{"formula": "CsVCl6", "sg": "F-43m", "xc": "DFT-PBEsol", "remark": "doubtful: two programs disagree under PBEsol", "unit-cell volume (32 atoms) [Å³]": 1006, "volume per atom [Å³]": 31.44}
{"formula": "platinum diantimonide", "sg": "Fm-3m, no. 225", "xc": "HSE03", "unit-cell volume (Z = 4) [Å³]": 285.2, "volume per atom [Å³]": 23.77}
{"formula": "Fe2O5", "sg": "C2/m, no. 12", "xc": "DFT-PBEsol", "remark": "not the ground state", "unit-cell volume (14 atoms) [Å³]": 143.3, "volume per atom [Å³]": 10.24}
{"formula": "RbKLiAs", "sg": "P21/m, no. 11", "xc": "DFT (r2SCAN)", "unit-cell volume (8 atoms) [Å³]": 254.9}
{"formula": "Co5Ni3Ru2", "sg": "Amm2, no. 38", "xc": "DFT-PBEsol", "unit-cell volume (20 atoms) [Å³]": 220.4}
{"formula": "Hf2MoPt", "sg": "P4/mmm", "xc": "r2SCAN+SOC", "unit-cell volume [Å³]": 71.95, "number of atoms in the cell": 4}
{"formula": "InB6Sb7", "sg": "R3", "xc": "DFT (LDA)", "unit-cell volume (hexagonal axes, Z = 3) [Å³]": 806.4, "volume per atom [Å³]": 19.20}
{"formula": "HgCd3S3Se", "sg": "P3m1, no. 156", "xc": "optB88-vdW", "unit-cell volume [Å³]": 220.6, "number of formula units Z": 1, "volume per atom [Å³]": 27.57}
{"formula": "NpSn3", "sg": "Pm-3m, no. 221", "xc": "DFT (r2SCAN)", "unit-cell volume (Z = 1) [Å³]": 102.6}
{"formula": "Pb4SeTe3", "sg": "P4/mmm, no. 123", "xc": "hybrid DFT (HSE06)", "unit-cell volume (8 atoms) [Å³]": 267.1}
{"formula": "BaZnOSe", "sg": "Cmcm, no. 63", "xc": "PET-MAD-S 1.6+D3(BJ) (machine-learned potential)", "unit-cell volume (Z = 4) [Å³]": 326.8}
{"formula": "Sc3N2S", "sg": "Immm, no. 71", "xc": "SOGGA11", "unit-cell volume (12 atoms) [Å³]": 162.1}
{"formula": "Ca3ZnO", "sg": "Pm-3m", "xc": "DFT (LDA)", "unit-cell volume (5 atoms) [Å³]": 103.8, "volume per atom [Å³]": 20.77}
{"formula": "Sr2Pt3AuZn4", "sg": "P-4m2", "xc": "DFT (r2SCAN)", "unit-cell volume (Z = 1) [Å³]": 199.0, "volume per atom [Å³]": 19.90}
{"formula": "AcZnTaO5", "sg": "C2/c, no. 15", "xc": "DFT (r2SCAN)", "unit-cell volume (32 atoms) [Å³]": 448.6, "volume per atom [Å³]": 14.02}
{"formula": "Sb2S2Te", "sg": "C2/m", "xc": "PET-MAD-S 1.6+D3(BJ) (machine-learned potential)", "unit-cell volume [Å³]": 267.8, "number of atoms in the cell": 10, "volume per atom [Å³]": 26.78}
{"formula": "AgInS2", "sg": "P3m1", "xc": "DFT (r2SCAN)", "unit-cell volume [Å³]": 86.72, "number of formula units Z": 1}
{"formula": "YCoMnO5", "sg": "P-1, no. 2", "xc": "r2SCAN+U", "unit-cell volume [Å³]": 364.2, "number of atoms in the cell": 32}
{"formula": "Mo16Ga7B16", "sg": "Pmm2, no. 25", "xc": "revTPSS", "unit-cell volume [Å³]": 434.1, "number of atoms in the cell": 39}
{"formula": "YZrGe", "sg": "P4/nmm, no. 129", "xc": "DFT (r2SCAN)", "unit-cell volume (6 atoms) [Å³]": 139.3}
{"formula": "BeGe2Sb2", "sg": "C2/m, no. 12", "xc": "DFT (r2SCAN)", "unit-cell volume [Å³]": 992.8, "number of formula units Z": 8}
{"formula": "Sn4Pb2SiC", "sg": "I-4, no. 82", "xc": "SevenNet-l3i5 (machine-learned potential)", "unit-cell volume [Å³]": 472.0, "number of atoms in the cell": 16}
{"formula": "ZnAl2SnN4", "sg": "Pm, no. 6", "xc": "DFT-PBEsol", "unit-cell volume (8 atoms) [Å³]": 95.39}
{"formula": "delta-hafnium nitride", "xc": "DFT (r2SCAN)", "unit-cell volume [Å³]": 92.64, "number of atoms in the cell": 8}
{"formula": "Cu5In2", "sg": "Cccm, no. 66", "xc": "PET-OMat-S (machine-learned potential)", "unit-cell volume (Z = 4) [Å³]": 417.7}
{"formula": "SrSnS2", "sg": "Cm, no. 8", "xc": "hybrid DFT (HSE06)", "unit-cell volume [Å³]": 214.5, "number of formula units Z": 2}
{"formula": "Y2TaNbN4O2", "sg": "Pm", "xc": "DFT-PBEsol", "unit-cell volume [Å³]": 128.1, "number of formula units Z": 1}
{"formula": "Mn2PI", "sg": "Cm, no. 8", "xc": "DFT-PBE", "unit-cell volume [Å³]": 172.9, "number of atoms in the cell": 8}
{"formula": "La16Pd15GeSb32", "sg": "I-42m, no. 121", "xc": "DFT (r2SCAN)", "unit-cell volume (128 atoms) [Å³]": 3331}
{"formula": "La2Ir3PtSi4", "sg": "P-4m2, no. 115", "xc": "DFT (r2SCAN)", "unit-cell volume [Å³]": 177.5, "number of formula units Z": 1}
{"formula": "MoV2Te4", "sg": "C2/m, no. 12", "xc": "DFT-PBEsol", "remark": "doubtful", "unit-cell volume [Å³]": 315.0, "number of atoms in the cell": 14}
{"formula": "MgCd2ZnTe4", "sg": "R3m, no. 160", "xc": "DFT-PBEsol", "unit-cell volume (hexagonal axes, 48 atoms) [Å³]": 1556, "volume per atom [Å³]": 32.42}